Calculated properties

According to r2SCAN, Sn2GeSi in I-42d has a maximum phonon wavenumber of 345 cm⁻¹, a highest longitudinal-optic mode frequency at the Brillouin zone centre of 345 cm⁻¹, a centroid of the phonon DOS of 184 cm⁻¹, a Debye characteristic temperature from the first moment of the phonon spectrum of 354 K, a widest phononic band gap of 89 cm⁻¹ and an E_ZPE of 34.3 meV per atom.
According to r2SCAN, Sr5Al6 in P-6m2 has an average atomic basin volume of strontium from Bader analysis of 22.7 Å3 and an average atomic basin volume of aluminum from Bader analysis of 34.2 Å3.
At the r2SCAN level, the (11-20) surface of HgGeSe in P3m1 (film thickness 3.9 Å) (remark: doubtful: it includes the strain energy of another functional's geometry) shows a surface energy γ of 0.16 J m-2.
According to r2SCAN+rVV10, Fm-3m Pt(111) on I41/amd ThSiO4(100) (remark: this method failed a lab check: work of separation) has an ideal work of separation of 1.24 J m-2.
According to r2SCAN+rVV10, TaNi2TeSe2 in P21/m has an ε_2^inter(0.5 eV) of 24, an ε_2^inter(0.75 eV) of 11, an ε_2^inter(1 eV) of 7.0, an ε_2^inter(1.25 eV) of 8.6, an ε_2^inter(1.5 eV) of 9.7 and an ε_2^inter(2 eV) of 11.
At the r2SCAN level, Ca2TiSe4 in Pnma shows a ρ of 3.59 g/cm³, a signed distance to the hull of all other phases (positive above) of 72 meV per atom and a cohesive energy (E_coh) of 4.52 eV/atom.
According to PET-OMat-S (machine-learned potential), CsRbCd2SbP in P-3m1 (remark: without LO-TO splitting) has a highest Γ-point phonon frequency of 182 cm⁻¹.
At the HSE06 level, LiCaFeO3 in C2 shows a calculated bandgap energy of 3.52 eV.